Task: estimate the DFT (r2SCAN) result for Tl2Cu2Hf3Se8 [C2/m].
Answer: cell volume 746.4 Å³ and number of formula units Z 2

Task: estimate the DFT-LDA result for ordered Cd0.25Zn0.75Se [I-42m].
Answer: volume of the conventional unit cell 364.1 Å³, number of atoms in the cell 16 and volume per atom 22.76 Å³

Q: What does DFT (r2SCAN) give for alpha-PbO2 [Pbcn]?
A: The unit cell volume is 164.4 Å³, the number of atoms in the cell is 12 and the volume per atom is 13.70 Å³.

Q: What does rVV10 give for NbWS3Se [P3m1]?
A: The cell volume (Z = 1) is 119.8 Å³.

Task: estimate the r2SCAN+rVV10 result for Tl2GeCl4 [I4/mmm].
Answer: conventional cell volume 413.4 Å³ and number of formula units Z 2

Q: What does r2SCANh give for Cu2SiSe3 [Cc]?
A: The unit cell volume is 495.8 Å³ and the number of atoms in the cell is 24.

Q: What does DFT (r2SCAN) give for Zn6Ga8Al [P-31m]?
A: The unit cell volume is 265.7 Å³, the number of atoms in the cell is 15 and the volume per atom is 17.71 Å³.

Q: What does MACE-MPA-0 (machine-learned potential) give for Fe3Ni [Fm-3m]?
A: The unit-cell volume (Z = 4) is 188.6 Å³.

Q: What does r2SCAN+rVV10 give for Sr2ScO3I [P4/nmm]?
A: The cell volume is 271.3 Å³ and the number of formula units Z is 2.

Q: What does DFT (r2SCAN) give for ordered SrBr0.5Cl1.5 [P-4m2]?
A: The cell volume V (6 atoms) is 179.2 Å³.

Task: estimate the DFT (r2SCAN) result for Fe4BSb2 [I4/mcm].
Answer: unit-cell volume (28 atoms) 402.6 Å³

Q: What does r2SCAN+rVV10 give for La2NiI [P63/mmc]?
A: The unit cell volume (8 atoms) is 246.1 Å³.

Task: estimate the DFT (r2SCAN) result for Mg4CdPbBi2 [R3m].
Answer: unit cell volume (hexagonal axes) 665.0 Å³, number of atoms in the cell 24 and volume per atom 27.71 Å³

Q: What does DFT-LDA give for fluorite-type SnO2 [Fm-3m]?
A: The unit-cell volume (Z = 4) is 128.5 Å³.

Task: estimate the DFT (r2SCAN) result for Na2AlNiO4 [P2/m] (remark: not the ground state).
Answer: volume of the conventional unit cell 76.17 Å³ and number of formula units Z 1

Task: estimate the PBE0 result for CaSi2B2O8 [Pnma].
Answer: unit-cell volume 548.1 Å³ and number of atoms in the cell 52

Q: What does DFT (r2SCAN) give for Ta2RuCoSi2 [R-3m]?
A: The volume of the conventional unit cell (hexagonal axes) is 290.7 Å³ and the number of formula units Z is 3.

Task: estimate the PET-OMat-S (machine-learned potential) result for Li3TaS4 [P-43m].
Answer: unit cell volume (8 atoms) 226.2 Å³

Q: What does DFT (PBE) give for Cs2LiNbS4 [Fddd]?
A: The volume of the unit cell is 2182 Å³, the number of formula units Z is 8 and the volume per atom is 34.10 Å³.

Q: What does DFT (PBE) give for ordered Hf0.5Ti0.5GeO4 [I-4m2]?
A: The volume of the unit cell is 272.4 Å³ and the number of atoms in the cell is 24.

Q: What does EAM (force field) give for Ta2Ni3Al [P6_3/mmc]?
A: The conventional cell volume (Z = 2) is 165.7 Å³.

Q: What does DFT (r2SCAN) give for rutile-type PdF2 [P42/mnm]?
A: The conventional cell volume is 84.24 Å³ and the number of atoms in the cell is 6.

Task: estimate the optB88-vdW result for cubic perovskite rubidium calcium tribromide.
Answer: volume of the unit cell 179.9 Å³ and number of atoms in the cell 5

Q: What does DFT (r2SCAN) give for ZrCoPd2 [P3m1]?
A: The volume of the unit cell (72 atoms) is 1086 Å³.

Task: estimate the DFT-LDA result for AgAu4Sn [F-43m].
Answer: volume of the unit cell 454.0 Å³, number of formula units Z 4 and volume per atom 18.92 Å³

Task: estimate the DFT (PBEsol) result for NbNi2 [Immm].
Answer: cell volume V (6 atoms) 75.82 Å³

Task: estimate the DFT (PBEsol) result for Ru6In5Sn [Cmmm].
Answer: unit cell volume 388.4 Å³ and number of formula units Z 2

Q: What does DFT (r2SCAN) give for Lu2MnCo2 [Immm]?
A: The volume of the unit cell (10 atoms) is 174.7 Å³.

Task: estimate the DFT (r2SCAN) result for Ba2CuHg [R3m].
Answer: cell volume V (hexagonal axes, 12 atoms) 487.9 Å³ and volume per atom 40.66 Å³

Q: What does r2SCAN+rVV10 give for CrTeI [P3m1]?
A: The volume of the unit cell is 88.56 Å³ and the number of atoms in the cell is 3.

Q: What does r2SCAN+rVV10 give for Cu2TaSe4 [P-42m]?
A: The volume of the unit cell is 168.4 Å³ and the number of formula units Z is 1.

Task: estimate the PBE+D3(BJ) result for ordered Sn0.5Ge0.5 [Pmma].
Answer: conventional cell volume 117.0 Å³ and number of atoms in the cell 4